{"formula": "Hf4Ti2Al3C3", "sg": "C2/c", "xc": "DFT (r2SCAN)", "cell volume V (48 atoms) [Å³]": 749.3}
{"formula": "NaSr4GeSe4", "sg": "P-4", "xc": "r2SCANh", "volume of the conventional unit cell (40 atoms) [Å³]": 1202, "volume per atom [Å³]": 30.06}
{"formula": "trigonal IrAlSrO6", "sg": "P312", "xc": "DFT (r2SCAN)", "cell volume V (9 atoms) [Å³]": 118.6}
{"formula": "tetragonal CdLiCsTe2", "sg": "I-4m2", "xc": "DFT (PBEsol)", "cell volume [Å³]": 325.7, "number of atoms in the cell": 10}
{"formula": "orthorhombic MoW", "sg": "Cmmm", "xc": "DFT-LDA", "cell volume V [Å³]": 60.91, "number of formula units Z": 2}
{"formula": "rhombohedral Ti3HfC3Si", "sg": "R3m", "xc": "PET-OMAD-S (machine-learned potential)", "volume of the unit cell (hexagonal axes) [Å³]": 288.7, "number of formula units Z": 3, "volume per atom [Å³]": 12.03}
{"formula": "stannite-type copper zinc tin selenide", "xc": "r2SCAN+D4", "volume of the unit cell (16 atoms) [Å³]": 365.1}
{"formula": "monoclinic Mo2W2S2Te5Se", "sg": "Cm", "xc": "PET-OMat-S+D3(BJ) (machine-learned potential)", "unit-cell volume [Å³]": 539.7, "number of atoms in the cell": 24}
{"formula": "tetragonal CuRuLaB2", "sg": "I-4m2", "xc": "hybrid DFT (HSE06)", "unit-cell volume (Z = 2) [Å³]": 145.3}
{"formula": "orthorhombic bismuth vanadium tetraoxide (BiVO4)", "sg": "Pbcn", "xc": "DFT (PBE)", "volume of the conventional unit cell (24 atoms) [Å³]": 330.7}
{"formula": "orthorhombic WNb11", "sg": "Immm", "xc": "PET-MAD-S 1.6 (machine-learned potential)", "unit cell volume [Å³]": 432.5, "number of atoms in the cell": 24}
{"formula": "hexagonal AuYO2", "sg": "P63/mmc", "xc": "MACE-MPA-0 (machine-learned potential)", "volume of the conventional unit cell (8 atoms) [Å³]": 136.7, "volume per atom [Å³]": 17.09}
{"formula": "monoclinic PdGaGeIrTe2", "sg": "P21/c", "xc": "r2SCAN+rVV10", "cell volume [Å³]": 489.6, "number of formula units Z": 4}
{"formula": "Ti2PtAl3", "sg": "R-3m", "xc": "hybrid DFT (HSE06)", "unit cell volume (hexagonal axes, Z = 3) [Å³]": 279.0, "volume per atom [Å³]": 15.50}
{"formula": "trigonal MgCdSSe", "sg": "P3m1", "xc": "DFT (PBEsol)", "cell volume V [Å³]": 101.6, "number of formula units Z": 1, "volume per atom [Å³]": 25.40}
{"formula": "tetragonal SnGeS4", "sg": "I-42m", "xc": "r2SCAN+rVV10", "unit cell volume [Å³]": 292.8, "number of atoms in the cell": 12, "volume per atom [Å³]": 24.40}